r²SCAN predicts that WN in Pm-3m has a density of states within about 0.2 eV of the Fermi level of 0.252 states/eV per atom, a shear modulus (Hill average) of 241.6 GPa, a Young's modulus (Hill average) of 596.4 GPa, an elastic constant C11 of 839.5 GPa, an elastic constant C12 of 141.3 GPa and an elastic constant C44 of 188.1 GPa. When WN (phase not stated) is measured, the Young's modulus is 390 GPa (single crystal).
HSE12s predicts that a (010) film of V3W3Cr2 (about 8 Å thick ({110} on the underlying tetragonal axes), with Ta for the outermost V) (remark: doubtful) has a density of states within about 0.2 eV of the Fermi level of 0.611 states/eV per atom.
DFT-LDA predicts that ordered Zr0.25Hf0.75N in I4/mmm has a density of states within about 0.2 eV of the Fermi level of 0.306 states/eV per atom.
GGA-PBEsol gives Nb2AlN in P63/mmc (-2.4% biaxial strain in the (10-10) plane) a density of states within about 0.2 eV of the Fermi level of 0.345 states/eV per atom, an energy relative to the unstrained cell of 18.80 meV/atom and a mean in-plane stress, positive in tension of -8.549 GPa.
SG4 predicts that Ta4CoSi in I422 (uniaxial strain ∥ [110]: +0.8%) has a density of states within about 0.2 eV of the Fermi level of 0.902 states/eV per atom, an energy relative to the unstrained cell of 0.971 meV/atom and a uniaxial stress, positive in tension of 2.446 GPa.
r²SCAN gives a (100)-oriented surface of BaMgCu in P4/nmm (d_slab = 10.8 Å) a density of states within about 0.2 eV of the Fermi level of 0.779 states/eV per atom.
TASK gives ScPd2Ga4 in R-3m (uniaxial strain ∥ [11-20]: +2%) a density of states within about 0.2 eV of the Fermi level of 0.291 states/eV per atom.
DFT-LDA predicts that a (110) film of PdNi4 (about 9 Å thick ({100} on the underlying cubic axes), with Au for the outermost Pd) has a density of states within about 0.2 eV of the Fermi level of 1.686 states/eV per atom, a spin polarisation near the Fermi level of -81.04 % and a largest spin moment on one atom of 0.719 μB.
r²SCAN predicts that Ag2Au6BiSb in C2 has a density of states within about 0.2 eV of the Fermi level of 0.349 states/eV per atom.
r²SCAN predicts that Hf4PbGe in I422 has a density of states within about 0.2 eV of the Fermi level of 0.366 states/eV per atom.
DFT-LDA predicts that PbSbTe3 in P2_1/m has a density of states within about 0.2 eV of the Fermi level of 0.489 states/eV per atom, a shear modulus (Hill average) of 10.67 GPa, a Young's modulus (Hill average) of 29.69 GPa and a Poisson's ratio (Hill average) of 0.391.
LAK gives Y3AgPd2Si2Ge in Amm2 (uniaxial strain ∥ [100]: +3%) a density of states within about 0.2 eV of the Fermi level of 0.536 states/eV per atom.
GGA-PBEsol predicts that W8Hg in I4/mmm (uniaxial strain ∥ [001]: +2.4%) has a density of states within about 0.2 eV of the Fermi level of 0.765 states/eV per atom, an energy relative to the unstrained cell of 8.602 meV/atom and a uniaxial stress, positive in tension of 7.144 GPa.
LAK gives Ti3NbCN3 in Pmm2 (keeping the Ti3VCN3 lattice) a density of states within about 0.2 eV of the Fermi level of 0.345 states/eV per atom.
SG4 predicts that CuSn6Sb2 in P-62m (keeping the CuIn6Sb2 lattice) (remark: doubtful) has a density of states within about 0.2 eV of the Fermi level of 0.449 states/eV per atom.
LDA (VWN) gives InCuSb in F-43m (on the lattice of AgCuSb) (remark: doubtful) a density of states within about 0.2 eV of the Fermi level of 0.392 states/eV per atom and a mean Fermi velocity of 10.29 10⁵ m/s.
optB88-vdW predicts that Ca2Ag3 in Immm (on the lattice of Ca2Pd3) has a density of states within about 0.2 eV of the Fermi level of 0.527 states/eV per atom.
GGA-PBEsol gives a (110)-oriented surface of HfIr5Al4 in P4/mmm (d_slab = 4.2 Å) a density of states within about 0.2 eV of the Fermi level of 0.630 states/eV per atom.
r²SCAN predicts that BaPdZn3 in Pm-3m has a density of states within about 0.2 eV of the Fermi level of 0.442 states/eV per atom, a shear modulus (Hill average) of 24.50 GPa, a Young's modulus (Hill average) of 64.71 GPa, an elastic constant C11 of 149.9 GPa, an elastic constant C12 of 15.34 GPa and an elastic constant C44 of 10.46 GPa.
GGA-PBEsol gives MgTi3Fe4 in R-3m a density of states within about 0.2 eV of the Fermi level of 0.902 states/eV per atom, a spin polarisation near the Fermi level of -55.99 % and a largest spin moment on one atom of 0.579 μB.
GGA-PBEsol gives copper thiophosphate (Cu3PS4) in P-43m (remark: doubtful: the average over energy may be far from the value at the Fermi level itself, and can even change the other way) a density of states within about 0.2 eV of the Fermi level of 0.161 states/eV per atom.
r²SCAN gives DyLi2Pb in Fm-3m a density of states within about 0.2 eV of the Fermi level of 1.933 states/eV per atom, a mean Fermi velocity of 0.674 10⁵ m/s, a spin polarisation near the Fermi level of -84.43 % and a largest spin moment on one atom of 4.355 μB.
GGA-PBEsol predicts that HfZrSbP in R3m has a density of states within about 0.2 eV of the Fermi level of 0.123 states/eV per atom, a shear modulus (Hill average) of 75.46 GPa, a Young's modulus (Hill average) of 188.9 GPa, an elastic constant C11 of 197.6 GPa, an elastic constant C12 of 70.56 GPa and an elastic constant C13 of 100.2 GPa.
WC gives CaLaPdAg in Amm2 a density of states within about 0.2 eV of the Fermi level of 0.713 states/eV per atom and a mean Fermi velocity of 3.962 10⁵ m/s.
HSE gives Co3CuNi4 in Cm a density of states within about 0.2 eV of the Fermi level of 0.206 states/eV per atom, a spin polarisation near the Fermi level of -5.23 % and a largest spin moment on one atom of 2.194 μB.
HSEsol gives ordered Ta0.5Nb0.5Pd2 in Cmmm ((001) biaxial strain, ε = +1%) a density of states within about 0.2 eV of the Fermi level of 0.347 states/eV per atom, an energy relative to the unstrained cell of 4.399 meV/atom and a mean in-plane stress, positive in tension of 4.530 GPa.
r²SCAN predicts that Mn4Pt2CuAg in C222 has a density of states within about 0.2 eV of the Fermi level of 0.368 states/eV per atom and a largest spin moment on one atom of 3.764 μB.
MS-PBEl gives MgZr3Pt2 in P4/mmm a density of states within about 0.2 eV of the Fermi level of 0.907 states/eV per atom.
HSE predicts that WRu3Al2 in P4/mmm has a density of states within about 0.2 eV of the Fermi level of 0.283 states/eV per atom, a shear modulus (Hill average) of 129.9 GPa, a Young's modulus (Hill average) of 331.9 GPa, an elastic constant C11 of 387.6 GPa, an elastic constant C12 of 175.6 GPa and an elastic constant C13 of 169.2 GPa.
mBEEF predicts that W3NbC4 in Cmm2 has a density of states within about 0.2 eV of the Fermi level of 0.359 states/eV per atom.
GGA-PBEsol gives Mg2CoZn3 in R-3m (shear strain of +2.4% between the [11-20] and [1-100] directions) a density of states within about 0.2 eV of the Fermi level of 0.509 states/eV per atom, an energy relative to the unstrained cell of 1.478 meV/atom and a shear stress of 1.320 GPa.
r2SCAN+SOC predicts that TiNi3Cu2 in P4/mmm has a density of states within about 0.2 eV of the Fermi level of 0.483 states/eV per atom.